First-principles data

When Gd3AuCu2 (space group Fd-3m) is calculated with PBE+U (remark: another spin order may be lower), the net magnetic moment is 23.05 μB per formula unit. When RuTlCsBr6 (space group P4/nmm) is calculated with HSE06 (remark: another spin order may be lower), the net magnetic moment is 2.00 μB per formula unit. When NiPt7 (space group I4/mmm) is calculated with PBEsol (remark: not the ground state), the net magnetic moment is 0.00 μB per formula unit. We ran PBE on Fe4Mn (space group I4/mmm) (remark: doubtful; another spin order may be lower) and found that its net magnetic moment is 6.72 μB per formula unit. When BaNi4O8 (space group R-3m) is calculated with PBEsol (remark: other calculations of this phase find no net moment), the net magnetic moment is 1.99 μB per formula unit. When Li2Ge2Te3 (space group R-3m) is calculated with r²SCANh, the net magnetic moment is 0.00 μB per formula unit. We ran r2SCAN on YSmRbCsS4 (space group Pmma) (remark: 4f moments left out) and found that its net magnetic moment is 0.00 μB per formula unit. When WTh3N6 (space group P1) is calculated with r2SCAN, the net magnetic moment is 0.00 μB per formula unit. When AlCe4Si3O16 (space group P-4m2) is calculated with r2SCAN (remark: the magnetic order is undecided), the net magnetic moment is 0.97 μB per formula unit. We ran AM05 on CoSb2O6 (space group P42/mnm) (remark: in its own antiferromagnetic order) and found that its net magnetic moment is 0.00 μB per formula unit. We ran HSE06 on CdCsP (space group Cmcm) and found that its net magnetic moment is 0.00 μB per formula unit. We ran r²SCAN+rVV10 on CdLi4As2 (space group Pmm2) and found that its net magnetic moment is 0.00 μB per formula unit.